Within DFT-PBEsol, HfNbO4 (P-4m2) is found to have a unit cell volume (6 atoms) of 63.25 Å³.
Within DFT (LDA), SnAg₂CaSe₄ (I4̄) is found to have a unit cell volume (Z = 2) of 440.9 Å³ and a volume per atom of 27.55 Å³.
MgHfNi2P2 (P21/m) was studied in DFT (r2SCAN), where its unit cell volume (12 atoms) equals 163.2 Å³.
Within DFT-PBE, Os₄PrSi₂ (Cmmm) is found to have a unit cell volume of 230.3 Å³ and a number of atoms in the cell of 14.
Within DFT (r2SCAN), BiSc₄Sb₂Se (P2/m) is found to have a unit cell volume of 197.1 Å³ and a number of atoms in the cell of 8.
Within DFT (LDA), CO₂ (Pnma) is found to have a unit cell volume (12 atoms) of 145.7 Å³.
Within PET-MAD-S 1.6 (machine-learned potential), Hg2Tl4Cl3F (C222) is found to have a unit cell volume of 670.9 Å³, a number of atoms in the cell of 20 and a volume per atom of 33.55 Å³.
Na₃KO₂ (C2/m) was studied in DFT (r2SCAN), where its unit cell volume equals 405.4 Å³ and its number of formula units Z equals 4.
Within SCAN, InIrFeHf (F4̄3m) is found to have a unit cell volume (16 atoms) of 249.2 Å³.
Within DFT (r2SCAN), CrSe (P4₂/mmc) is found to have a unit cell volume of 95.40 Å³, a number of atoms in the cell of 4 and a volume per atom of 23.85 Å³.
FeHoO₃ (Pnma) was studied in PBE+D3, where its unit cell volume equals 222.2 Å³, its number of formula units Z equals 4 and its volume per atom equals 11.11 Å³.
AlCa₃O (Pm3̄m) was studied in DFT (r2SCAN), where its unit cell volume equals 112.9 Å³ and its number of atoms in the cell equals 5.
Sr3Ni2Zn2As4 (P-3m1) was studied in DFT (r2SCAN), where its unit cell volume (Z = 1) equals 240.1 Å³.
Within PET-OMat-S (machine-learned potential), α-Sn (Fd-3m) is found to have a unit cell volume (8 atoms) of 294.6 Å³ and a volume per atom of 36.83 Å³.
AlPdRhZr (F4̄3m) was studied in r2SCAN+D3(BJ)-ATM, where its unit cell volume (Z = 4) equals 255.6 Å³ and its volume per atom equals 15.97 Å³.
Nb₃Ta₃Ti₂C₄ (P3m1) was studied in PET-OMat-S (machine-learned potential), where its unit cell volume equals 166.7 Å³ and its number of formula units Z equals 1.
TcMg (P4/nmm) was studied in r2SCAN+rVV10, where its unit cell volume equals 66.32 Å³, its number of formula units Z equals 2 and its volume per atom equals 16.58 Å³.
Within DFT-PBEsol, Zn₂EuSi₂ (Fmmm) is found to have a unit cell volume of 349.4 Å³, a number of formula units Z of 4 and a volume per atom of 17.47 Å³.
Within PET-MAD-S 1.6 (machine-learned potential), Ca₃N₂ (C2/m) is found to have a unit cell volume (Z = 6) of 514.2 Å³.
Within DFT (LDA), Ga₅P₄As (R3m) is found to have a unit cell volume (hexagonal axes) of 605.8 Å³, a number of atoms in the cell of 30 and a volume per atom of 20.19 Å³.
FeNbB₂ (Amm2) was studied in DFT-PBEsol, where its unit cell volume equals 77.52 Å³ and its number of formula units Z equals 2.
Within HSE12s, ZnIr₂Zr (P4/mmm) is found to have a unit cell volume of 61.51 Å³, a number of atoms in the cell of 4 and a volume per atom of 15.38 Å³.
WReS2Se2 (P-6m2) was studied in optB88-vdW, where its unit cell volume equals 120.3 Å³ and its number of atoms in the cell equals 6.
Within DFT-PBEsol, VNi5 (F-43m) is found to have a unit cell volume of 263.3 Å³ and a number of atoms in the cell of 24.
Within r2SCAN+rVV10, C15H24CrN3 (R3) is found to have a unit cell volume (hexagonal axes) of 1107 Å³ and a number of atoms in the cell of 129.
NbAgNa₂O₄ (P6̄m2) was studied in DFT-PBE, where its unit cell volume (Z = 1) equals 119.9 Å³.
Within DFT (r2SCAN), ScYTeSe (R3m) is found to have a unit cell volume (hexagonal axes, Z = 3) of 296.9 Å³ and a volume per atom of 24.74 Å³.
Within r2SCAN+U, FeRbSiO₄ (P2₁/c) is found to have a unit cell volume (28 atoms) of 451.4 Å³.
Ca₂SrBaS₈ (P422) was studied in DFT-PBEsol, where its unit cell volume equals 268.8 Å³ and its number of formula units Z equals 1.
Within DFT-PBE, CsFeF4 (P4/mmm) is found to have a unit cell volume of 106.6 Å³ and a number of atoms in the cell of 6.
Al₂CuCo₃ (P3m1) was studied in DFT (r2SCAN) (remark: doubtful), where its unit cell volume equals 72.68 Å³ and its number of atoms in the cell equals 6.
AuAgRaGeS₄ (P2₁2₁2) was studied in DFT (r2SCAN), where its unit cell volume (16 atoms) equals 405.9 Å³ and its volume per atom equals 25.37 Å³.